| Crystal | Symmetry | experimental value | Method | Result |
|---|---|---|---|---|
| Ta₄Nb₃W | P4/mmm, #123 | - | r2SCAN meta-GGA | energy above hull 17 meV/atom; cohesive energy 7.40 eV/atom; states at Fermi level 1.19 per eV per atom; unenhanced Sommerfeld coefficient 22.48 mJ/(mol K²); density 13.9 g/cm³; formation energy with spin-orbit coupling -0.017 eV/atom |
| Y₃Pd₇Ag₂ | R3̄m, #166 | - | r2SCAN meta-GGA | energy above hull 153 meV/atom; cohesive energy 4.54 eV/atom; states at Fermi level 0.39 per eV per atom; unenhanced Sommerfeld coefficient 11.2 mJ/(mol K²); density 9.13 g/cm³ |
| AgMnO3 | P-1 | - | r2SCAN+U | energy above hull 45 meV/atom; states at Fermi level 0.06 per eV per atom; unenhanced Sommerfeld coefficient 0.75 mJ/(mol K²); density 6.23 g/cm³ |
| Y5Si3 | I4/mcm | Y5Si3 (P63/mcm): Sommerfeld coefficient 22.16 mJ/(mol K²) (low-temperature specific heat), density 4.514 g/cm³ (X-ray) | r2SCAN meta-GGA | energy above hull 73 meV/atom; cohesive energy 5.04 eV/atom; states at Fermi level 0.64 per eV per atom; unenhanced Sommerfeld coefficient 12.00 mJ/(mol K²); density 4.52 g/cm³ |
| Hf₄CTe₅ | C2/m, #12 | - | r2SCAN meta-GGA | energy above hull 101 meV/atom; cohesive energy 5.32 eV/atom; states at Fermi level 0.46 per eV per atom; unenhanced Sommerfeld coefficient 10.9 mJ/(mol K²); density 9.09 g/cm³; formation energy with spin-orbit coupling -0.879 eV/atom |
| Sc₅CSe₄ | I4/m, #87 | - | r2SCAN meta-GGA | energy above hull 30 meV/atom; cohesive energy 5.43 eV/atom; states at Fermi level 0.45 per eV per atom; unenhanced Sommerfeld coefficient 10.6 mJ/(mol K²); density 4.81 g/cm³ |
| Sc6Ru5Au | Immm | - | r2SCAN meta-GGA | energy above hull 0.0 meV/atom; cohesive energy 5.59 eV/atom; states at Fermi level 0.55 per eV per atom; unenhanced Sommerfeld coefficient 15.5 mJ/(mol K²); density 8.07 g/cm³; formation energy with spin-orbit coupling -0.671 eV/atom |
| Ni₇Au₂ | P3̄1m, #162 | - | r2SCAN meta-GGA | energy above hull 148 meV/atom; cohesive energy 4.23 eV/atom; states at Fermi level 1.23 per eV per atom; unenhanced Sommerfeld coefficient 26.10 mJ/(mol K²); density 12.06 g/cm³; formation energy with spin-orbit coupling 0.133 eV/atom |
| V₅Cr₃ | P4/mmm, #123 | - | r2SCAN meta-GGA | energy above hull 20 meV/atom; cohesive energy 4.21 eV/atom; states at Fermi level 0.99 per eV per atom; unenhanced Sommerfeld coefficient 18.72 mJ/(mol K²); density 6.75 g/cm³ |
| Hf₃Al₂ | P4₂/mnm, #136 | density 9.941 g/cm³ (X-ray) | r2SCAN meta-GGA | energy above hull 37 meV/atom; cohesive energy 5.63 eV/atom; states at Fermi level 0.92 per eV per atom; unenhanced Sommerfeld coefficient 10.90 mJ/(mol K²); density 10 g/cm³; formation energy with spin-orbit coupling -0.382 eV/atom |
| RbAg₂AsCl₈ | P1̄, #2 | - | r2SCAN+rVV10 | energy above hull 96 meV/atom; cohesive energy 2.65 eV/atom; states at Fermi level 0.13 per eV per atom; unenhanced Sommerfeld coefficient 3.7 mJ/(mol K²); density 3.60 g/cm³ |
| Hf2TiNi2Pd2As4 | Pm | - | r2SCAN meta-GGA | energy above hull 0.0 meV/atom; cohesive energy 5.03 eV/atom; states at Fermi level 0.11 per eV per atom; unenhanced Sommerfeld coefficient 2.9 mJ/(mol K²); density 9.52 g/cm³; formation energy with spin-orbit coupling -0.810 eV/atom |
| YIrAs | P-62m | - | r2SCAN meta-GGA | energy above hull 120 meV/atom; cohesive energy 5.80 eV/atom; states at Fermi level 0.38 per eV per atom; unenhanced Sommerfeld coefficient 2.67 mJ/(mol K²); density 10.8 g/cm³; formation energy with spin-orbit coupling -1.076 eV/atom |
| CuAu₃Al | C2/m, #12 | - | r2SCAN meta-GGA | energy above hull 37 meV/atom; cohesive energy 3.74 eV/atom; states at Fermi level 0.29 per eV per atom; unenhanced Sommerfeld coefficient 3.40 mJ/(mol K²); density 14.08 g/cm³; formation energy with spin-orbit coupling -0.200 eV/atom |
| Ca₂Zn₅Ge₃ | P4̄m2, #115 | - | r2SCAN meta-GGA | energy above hull 135 meV/atom; cohesive energy 2.58 eV/atom; states at Fermi level 0.33 per eV per atom; unenhanced Sommerfeld coefficient 7.7 mJ/(mol K²); density 5.38 g/cm³ |
| Nb₈Mn | I4/mmm, #139 | - | r2SCAN meta-GGA | energy above hull 26 meV/atom; cohesive energy 6.06 eV/atom; states at Fermi level 1.14 per eV per atom; unenhanced Sommerfeld coefficient 24.12 mJ/(mol K²); density 8.40 g/cm³ |
| Ni₅P₂ | Ibam, #72 | Ni5P2 (phase not stated): density 7.5 g/cm³ | r2SCAN meta-GGA | energy above hull 27 meV/atom; cohesive energy 4.74 eV/atom; states at Fermi level 0.52 per eV per atom; unenhanced Sommerfeld coefficient 8.68 mJ/(mol K²); density 7.95 g/cm³ |
| CuPdTe4 | P2/m | - | r2SCAN+rVV10 | energy above hull 74 meV/atom; cohesive energy 3.22 eV/atom; states at Fermi level 0.56 per eV per atom; unenhanced Sommerfeld coefficient 7.92 mJ/(mol K²); density 7.16 g/cm³; formation energy with spin-orbit coupling -0.122 eV/atom |
| Ni₅InSe₈ | F4̄3m, #216 | - | r2SCAN meta-GGA | energy above hull 58 meV/atom; cohesive energy 3.64 eV/atom; states at Fermi level 0.37 per eV per atom; unenhanced Sommerfeld coefficient 12.2 mJ/(mol K²); density 6.26 g/cm³ |
| Ag₃BrF₅ | C2/m, #12 | - | r2SCAN meta-GGA | energy above hull 50 meV/atom; cohesive energy 2.70 eV/atom; states at Fermi level 0.25 per eV per atom; unenhanced Sommerfeld coefficient 5.22 mJ/(mol K²); density 5.57 g/cm³ |
| Zr₆FeGa₂ | P6̄2m, #189 | - | r2SCAN meta-GGA | energy above hull 40 meV/atom; cohesive energy 5.29 eV/atom; states at Fermi level 0.96 per eV per atom; unenhanced Sommerfeld coefficient 20.34 mJ/(mol K²); density 6.89 g/cm³ |
| Cu₃SnSe₂S₂ | C2, #5 | - | r2SCAN meta-GGA | energy above hull 3 meV/atom; cohesive energy 3.63 eV/atom; states at Fermi level 0.48 per eV per atom; unenhanced Sommerfeld coefficient 9.12 mJ/(mol K²); density 5.33 g/cm³; formation energy with spin-orbit coupling -0.385 eV/atom |
| Sc₂IrZn | Fm3̄m, #225 | - | r2SCAN meta-GGA | energy above hull 6 meV/atom; cohesive energy 4.95 eV/atom; states at Fermi level 0.51 per eV per atom; unenhanced Sommerfeld coefficient 4.76 mJ/(mol K²); density 8.33 g/cm³; formation energy with spin-orbit coupling -0.779 eV/atom |
| La₇SiBi₂N₂ | I4/mmm, #139 | - | r2SCAN+rVV10 | energy above hull 30 meV/atom; cohesive energy 5.23 eV/atom; states at Fermi level 0.75 per eV per atom; unenhanced Sommerfeld coefficient 21.1 mJ/(mol K²); density 7.23 g/cm³; formation energy with spin-orbit coupling -1.129 eV/atom |
| MgGa₄Al | C2/m, #12 | - | r2SCAN meta-GGA | energy above hull 109 meV/atom; cohesive energy 2.75 eV/atom; states at Fermi level 0.34 per eV per atom; unenhanced Sommerfeld coefficient 4.86 mJ/(mol K²); density 5.05 g/cm³ |
| Nb₂W₄Si₅ | Ibam, #72 | - | r2SCAN meta-GGA | energy above hull 56 meV/atom; cohesive energy 6.51 eV/atom; states at Fermi level 0.56 per eV per atom; unenhanced Sommerfeld coefficient 14.6 mJ/(mol K²); density 10.95 g/cm³; formation energy with spin-orbit coupling -0.308 eV/atom |
| MgPt₅Al₂ | I4/mmm, #139 | - | r2SCAN meta-GGA | energy above hull 5 meV/atom; cohesive energy 5.58 eV/atom; states at Fermi level 0.27 per eV per atom; unenhanced Sommerfeld coefficient 5.12 mJ/(mol K²); density 14.76 g/cm³; formation energy with spin-orbit coupling -0.885 eV/atom |
| La₂Pt₄Ge₃As | P4̄m2, #115 | - | r2SCAN meta-GGA | energy above hull 36 meV/atom; cohesive energy 5.53 eV/atom; states at Fermi level 0.61 per eV per atom; unenhanced Sommerfeld coefficient 14.3 mJ/(mol K²); density 11.45 g/cm³; formation energy with spin-orbit coupling -1.006 eV/atom |
| RbNaPa₂S₅ | I4/mcm, #140 | - | r2SCAN+rVV10 | energy above hull 39 meV/atom; cohesive energy 5.24 eV/atom; states at Fermi level 0.19 per eV per atom; unenhanced Sommerfeld coefficient 4.14 mJ/(mol K²); density 5.53 g/cm³; formation energy with spin-orbit coupling -1.793 eV/atom |
| Sc₃N₂ | P3̄m1, #164 | - | r2SCAN meta-GGA | energy above hull 13 meV/atom; cohesive energy 6.08 eV/atom; states at Fermi level 0.32 per eV per atom; unenhanced Sommerfeld coefficient 3.80 mJ/(mol K²); density 3.82 g/cm³ |
| Pd₂Pt₃Al₃ | Immm, #71 | - | r2SCAN meta-GGA | energy above hull 80 meV/atom; cohesive energy 5.37 eV/atom; states at Fermi level 0.33 per eV per atom; unenhanced Sommerfeld coefficient 6.16 mJ/(mol K²); density 12.58 g/cm³; formation energy with spin-orbit coupling -0.846 eV/atom |
| CuPt₂RhO₆ | Cmmm, #65 | - | r2SCAN+U | energy above hull 81 meV/atom; states at Fermi level 0.36 per eV per atom; unenhanced Sommerfeld coefficient 8.6 mJ/(mol K²); density 9.76 g/cm³; formation energy with spin-orbit coupling -0.768 eV/atom |